Within HSE06, on the structure from r2SCAN, of the electrons alone, at long wavelengths, Ruddlesden–Popper Sr3Ti2O7 (I4/mmm) is found to have a refractive index in HSE06 of 2.123 and a birefringence in HSE06 of 0.026.